Calculated properties

Task: estimate the r²SCAN result for a neutral Ru-on-Al antisite (site 4 of 6) in Ru3IrCu2Al6 (space group P4mm) (48-atom cell).
Answer: average outward movement of the atoms coordinating the defect site 0.079 Å and largest displacement magnitude among host-lattice atoms 0.196 Å

Q: What does r²SCAN give for a neutral silver-on-indium antisite (next to 3 Ag, 3 Au, 3 In and 2 Ni) in In₂AgAuNi (space group #156) (30-atom simulation cell)?
A: The average outward movement of the atoms coordinating the defect site is -0.019 Å and the largest displacement magnitude among host-lattice atoms is 0.149 Å.

Task: estimate the r²SCAN result for a neutral niobium-on-silicon antisite in Fe₄Nb₅Si₄ (space group #87) (26-atom simulation cell).
Answer: average outward movement of the atoms coordinating the defect site 0.054 Å and largest displacement magnitude among host-lattice atoms 0.139 Å

Task: estimate the r²SCAN result for a neutral aluminum-on-titanium antisite in Al₁₆Ru₇Ti₆ (space group #225) (29-atom simulation cell).
Answer: average outward movement of the atoms coordinating the defect site -0.128 Å and largest displacement magnitude among host-lattice atoms 0.411 Å

Task: estimate the r²SCAN result for a neutral arsenic-on-magnesium antisite in Ir₅Mg₂B₂As (space group #127) (40-atom simulation cell).
Answer: average outward movement of the atoms coordinating the defect site 0.013 Å and largest displacement magnitude among host-lattice atoms 0.116 Å